NbTiMo4 [No. 65] by r2SCAN → lowest zone-center optical phonon frequency (negative if imaginary) 191.8 cm⁻¹